| Formula | Space group | Theory | Spectral extent of optical hyperbolicity [eV] | Mean ε2 over 800–2500 nm (interband only, no Drude term) |
|---|---|---|---|---|
| La<sub>4</sub>AuSe<sub>2</sub>S | P2/m | r²SCAN+rVV10 | 0.00 | 25 |
| Ca2Au5Ge2 | P4/mmm | r2SCAN | 0.00 | 37 |
| VW<sub>2</sub>Mo | P4/mmm | r2SCAN | 0.00 | 39 |
| BaNi<sub>2</sub>Si<sub>2</sub> | P4/nmm | r2SCAN | 0.00 | 18 |
| Sr<sub>2</sub>CuIn<sub>8</sub> | P4/mmm | r2SCAN | 0.00 | 61 |
| Ba<sub>8</sub>Au<sub>2</sub>In<sub>3</sub> | Cmmm | r2SCAN | 0.00 | 27 |
| Zr<sub>2</sub>Cd | I4/mmm | r2SCAN | 0.00 | 39 |
| Nb14WAu | Cmmm | r2SCAN | 0.00 | 62 |